Within r2SCAN meta-GGA, ZrMn₆GaSn₅ (P-6m2, hexagonal) is found to have a shear modulus μ of 55.1 GPa, a Young modulus of 131 GPa, a Poisson coefficient of 0.19, a density ρ of 7.63 g cm⁻³, an inverse volume compressibility of 69.5 GPa and a universal anisotropy factor AU of 0.06.
Ti₅Fe₄Sb₄ (R3m, rhombohedral) was studied in r2SCAN meta-GGA, where its shear modulus μ equals 63.1 GPa, its Young modulus equals 158 GPa, its Poisson coefficient equals 0.25, its density ρ equals 7.18 g cm⁻³, its inverse volume compressibility equals 105 GPa and its universal anisotropy factor AU equals 0.06.
Within r2SCAN meta-GGA, antiperovskite Co₃SnC is found to have a shear modulus μ of 105 GPa, a Young modulus of 272 GPa, a Poisson coefficient of 0.30, a density ρ of 9.13 g cm⁻³, an inverse volume compressibility of 222 GPa and a universal anisotropy factor AU of 0.22.
Within r2SCAN meta-GGA, Yb₂Ag₇ (Cmcm, orthorhombic) is found to have a shear modulus μ of 30.2 GPa, a Young modulus of 80.4 GPa, a Poisson coefficient of 0.33, a density ρ of 10.1 g cm⁻³, an inverse volume compressibility of 78.5 GPa and a universal anisotropy factor AU of 0.09.
Within r2SCAN meta-GGA, PrIrGe (Pnma, orthorhombic) is found to have a shear modulus μ of 50.3 GPa, a Young modulus of 132 GPa, a Poisson coefficient of 0.31, a density ρ of 11.1 g cm⁻³, an inverse volume compressibility of 115 GPa and a universal anisotropy factor AU of 1.3.
Within r2SCAN meta-GGA, HfZrP₂S₂ (Imm2, orthorhombic) is found to have a shear modulus μ of 79.9 GPa, a Young modulus of 197 GPa, a Poisson coefficient of 0.23, a density ρ of 6.12 g cm⁻³, an inverse volume compressibility of 121 GPa and a universal anisotropy factor AU of 0.32.
Within r2SCAN meta-GGA, copper metaphosphate (C2/c, monoclinic) is found to have a shear modulus μ of 32.2 GPa, a Young modulus of 81.4 GPa, a Poisson coefficient of 0.26, a density ρ of 3.42 g cm⁻³, an inverse volume compressibility of 47.8 GPa and a universal anisotropy factor AU of 2.1.
Within r2SCAN meta-GGA, HfTaAlC (P-6m2) is found to have a shear modulus μ of 125 GPa, a Young modulus of 304 GPa, a Poisson coefficient of 0.21, a density ρ of 10.9 g cm⁻³, an inverse volume compressibility of 177 GPa and a universal anisotropy factor AU of 0.07.
Ca₃InAl (Cmcm, orthorhombic) was studied in r2SCAN meta-GGA, where its shear modulus μ equals 18.3 GPa, its Young modulus equals 45.6 GPa, its Poisson coefficient equals 0.25, its density ρ equals 2.89 g cm⁻³, its inverse volume compressibility equals 29.8 GPa and its universal anisotropy factor AU equals 2.6.
Within r2SCAN+rVV10, zinc diselenide (P-42₁m, tetragonal) is found to have a shear modulus μ of 19 GPa and a Young modulus of 46 GPa.
HfNb₃B₄ (Pmm2, orthorhombic) was studied in r2SCAN meta-GGA, where its shear modulus μ equals 198 GPa, its Young modulus equals 471 GPa, its Poisson coefficient equals 0.19, its density ρ equals 8.84 g cm⁻³, its inverse volume compressibility equals 252 GPa and its universal anisotropy factor AU equals 0.10.
EuPdIn₂ (Cmcm, orthorhombic) was studied in r2SCAN meta-GGA, where its shear modulus μ equals 28 GPa and its Young modulus equals 72 GPa.
Within r2SCAN+rVV10, C₁₀H₈N₂O₇P₂Sn₃ (P-1, triclinic) is found to have a shear modulus μ of 11.3 GPa, a Young modulus of 28.0 GPa, a Poisson coefficient of 0.24, a density ρ of 2.91 g cm⁻³, an inverse volume compressibility of 13.6 GPa and a universal anisotropy factor AU of 2.4.
Mg₂InSbN₄ (Pc, monoclinic) was studied in r2SCAN meta-GGA, where its shear modulus μ equals 64 GPa and its Young modulus equals 164 GPa.
Mn5SiC (Cmcm) was studied in r2SCAN meta-GGA, where its shear modulus μ equals 97.4 GPa, its Young modulus equals 235 GPa, its Poisson coefficient equals 0.21, its density ρ equals 6.69 g cm⁻³, its inverse volume compressibility equals 130 GPa and its universal anisotropy factor AU equals 0.27. In experiments on Mn5SiC (Cmc21), the density is 6.67 g/cm³ (X-ray density, X-ray diffraction).
Ga2GeO5 (Pnnm) was studied in r2SCAN meta-GGA, where its shear modulus μ equals 62.8 GPa, its Young modulus equals 163 GPa, its Poisson coefficient equals 0.30, its density ρ equals 4.94 g cm⁻³, its inverse volume compressibility equals 129 GPa and its universal anisotropy factor AU equals 0.31. When it is measured, the density is 4.98 g/cm³.
Li₂B₃O₄F₃ (P2₁2₁2₁, orthorhombic) was studied in r2SCAN meta-GGA, where its shear modulus μ equals 19.2 GPa, its Young modulus equals 48.6 GPa, its Poisson coefficient equals 0.26, its density ρ equals 2.13 g cm⁻³, its inverse volume compressibility equals 26.0 GPa and its universal anisotropy factor AU equals 2.5.
Within DFT (PBEsol), KBa₆In₂O₆ (I4/mmm, tetragonal) is found to have a shear modulus μ of 29 GPa and a Young modulus of 74 GPa.
Within r2SCAN meta-GGA, AgAu₂Zn₂ (P4/mbm, tetragonal) is found to have a shear modulus μ of 29.5 GPa, a Young modulus of 81.7 GPa, a Poisson coefficient of 0.39, a density ρ of 12.8 g cm⁻³, an inverse volume compressibility of 119 GPa and a universal anisotropy factor AU of 0.88.
Sr₂Ca₄Sb₃F₂ (I4/mmm, tetragonal) was studied in r2SCAN+rVV10, where its shear modulus μ equals 29.4 GPa, its Young modulus equals 73.1 GPa, its Poisson coefficient equals 0.24, its density ρ equals 4.17 g cm⁻³, its inverse volume compressibility equals 47.0 GPa and its universal anisotropy factor AU equals 0.19.
V₅WSi₂ (P-4m2, tetragonal) was studied in r2SCAN meta-GGA, where its shear modulus μ equals 109 GPa, its Young modulus equals 280 GPa, its Poisson coefficient equals 0.29, its density ρ equals 7.82 g cm⁻³, its inverse volume compressibility equals 222 GPa and its universal anisotropy factor AU equals 0.04.
Within r2SCAN meta-GGA, YThFe₂Rh₂GeSi₃ (P4mm, tetragonal) is found to have a shear modulus μ of 78 GPa and a Young modulus of 198 GPa.
CuMgInTe3 (Cm) was studied in r2SCAN meta-GGA, where its shear modulus μ equals 18 GPa and its Young modulus equals 47 GPa.
Within r2SCAN meta-GGA, β-beryllium hydroxide is found to have a shear modulus μ of 41.7 GPa, a Young modulus of 101 GPa, a Poisson coefficient of 0.21, a density ρ of 1.97 g cm⁻³, an inverse volume compressibility of 56.1 GPa and a universal anisotropy factor AU of 0.83. Experimentally, Be(OH)2 (P212121) has a density of 1.909 g/cm³.